Compound  Symmetry  Functional  Result
HfTaTe  P4/nmm  r2SCAN+rVV10  volume of the conventional unit cell 137.3 Å³; number of formula units Z 2
orthorhombic perovskite ScAlO3  -  PBE0  volume of the conventional unit cell (20 atoms) 185.0 Å³
Mg2RhIn  P6_3/mmc, no. 194  DFT-r2SCAN  volume of the conventional unit cell 153.8 Å³; number of atoms in the cell 8
B20 CoGe  P213  DFT (LDA)  volume of the conventional unit cell (Z = 4) 92.63 Å³
Ba2Ni2SnSbGe4  Amm2  HSE03+SOC  volume of the conventional unit cell (20 atoms) 441.4 Å³; volume per atom 22.07 Å³
BaTiO3  P-1, no. 2  DFT-HSE06  volume of the conventional unit cell (Z = 6) 534.3 Å³; volume per atom 17.81 Å³
Sr21Co14O43  P-1, no. 2  r2SCAN+U  volume of the conventional unit cell 1054 Å³; number of formula units Z 1
InAsO4  Cmcm  PET-OMAD-S (machine-learned potential)  volume of the conventional unit cell (24 atoms) 320.4 Å³